DFT results

Crystal; Space group; Theory; Remark; Result
Sn4IrRuCa2; Amm2; r²SCAN; -; "elastic constant (C44) 35.3 GPa; elastic constant (C55) 43.9 GPa; elastic constant (C66) 73.8 GPa"
ordered Mo0.5W0.5Co3; Cmmm; r²SCAN; doubtful; formation energy 0.13 eV per atom